Simulation summary

monoclinic CuAl(001) deposited on cubic BaNbO3(100) / r2SCAN+rVV10 / work of separation W_sep 2.15 J/m2 / d_min (film–substrate) 1.97 Å / contact potential difference Φ(film) − Φ(substrate) 2.03 eV
I41/a NbO2(100) on Pbam PbZrO3(011) / r2SCAN+rVV10 / work of separation W_sep 1.41 J/m2 / d_min (film–substrate) 1.95 Å / interface dipole 0.13 eV
hexagonal Hf5Ge3(10-11) deposited on tetragonal PbTiO3(210) / r2SCAN+rVV10 (remark: this method failed a lab check: work of separation) / work of separation W_sep 2.95 J/m2
Ru(0001)/Sc2Si2O7(111) (thortveitite structure) / r2SCAN+rVV10 (remark: this method failed a lab check: a work of adhesion's change between two substrates) / work of separation W_sep 1.03 J/m2 / min(W_sep, 2γ_metal) 1.03 J/m2 / wetting angle 133 degrees
orthorhombic CaNb2O4(010) deposited on orthorhombic LaBO3(011) / r2SCAN+rVV10 / work of separation W_sep 2.42 J/m2 / d_min (film–substrate) 2.27 Å / interface dipole 0.58 eV
cubic MgPd(100) deposited on orthorhombic Pd2B(010) / r2SCAN+rVV10 / work of separation W_sep 3.31 J/m2 / d_min (film–substrate) 2.08 Å / contact potential difference Φ(film) − Φ(substrate) 0.00 eV
P63/mmc Os(10-11) on Pbca HfO2(010) / r2SCAN+rVV10 (remark: this method failed a lab check: work of separation) / work of separation W_sep 2.40 J/m2
Fddd Sc2Te3(001) on Pmn21 Ag3PS4(100) / r2SCAN+rVV10 / work of separation W_sep 0.542 J/m2 / d_min (film–substrate) 2.63 Å / interface dipole 0.878 eV